PBE gives tetragonal KAgS in I4/mmm a volume of the unit cell (Z = 8) of 836.6 Å³.
PBEsol predicts that TiO2(B) in C2/m has a volume of the unit cell of 285.0 Å³ and a number of formula units Z of 8.
r²SCAN predicts that hexagonal SeO3 in P6322 has a volume of the unit cell (8 atoms) of 73.38 Å³ and a volume per atom of 9.173 Å³.
PBEsol predicts that RbIn4 in I4/mmm has a volume of the unit cell (Z = 2) of 301.4 Å³.
PBEsol gives monoclinic NbWMoC3 in Cm a volume of the unit cell of 126.9 Å³ and a number of formula units Z of 2.
HSE06 predicts that CdBe3Se4 in I-42m has a volume of the unit cell (Z = 2) of 313.4 Å³.
PBE predicts that B1 PbS has a volume of the unit cell of 217.3 Å³, a number of formula units Z of 4 and a volume per atom of 27.17 Å³.
PBEsol gives tetragonal ZrMnSb in P4/nmm a volume of the unit cell (6 atoms) of 110.2 Å³.
r²SCAN gives Ta4C3Si in P63/mmc a volume of the unit cell (16 atoms) of 198.2 Å³ and a volume per atom of 12.39 Å³.
r²SCAN predicts that rhombohedral La2Ru5Ga2 in R-3m has a volume of the unit cell (hexagonal axes, Z = 6) of 974.2 Å³.
r²SCAN+rVV10 predicts that tetragonal Na2BeSiTe4 in I-42m has a volume of the unit cell of 427.7 Å³ and a number of atoms in the cell of 16.
r²SCAN gives monoclinic Cs3SnF5 in Cm a volume of the unit cell (Z = 2) of 437.4 Å³.
r²SCAN+rVV10 predicts that tetragonal HgBe4S5 in I-4 has a volume of the unit cell (20 atoms) of 321.8 Å³.
PET-OMat-S (machine-learned potential) gives trigonal Mo3Cu2Al3 in P3m1 a volume of the unit cell of 124.6 Å³, a number of formula units Z of 1 and a volume per atom of 15.57 Å³.
r²SCAN predicts that Mg7S6Se in Imm2 has a volume of the unit cell of 645.7 Å³ and a number of formula units Z of 2.
LDA predicts that Si2CGe in Pmn21 has a volume of the unit cell (Z = 2) of 115.8 Å³ and a volume per atom of 14.48 Å³.